First-principles data

According to DFT (r2SCAN), rhombohedral TlCd2PaO6 (R3, rhombohedral) has an energy separation ΔE to the next valence band of 0.25 eV.
At the r2SCAN+rVV10 level, Rb2LiLuCl6 (Fm-3m) shows an energy separation ΔE to the next valence band of 0.00 eV.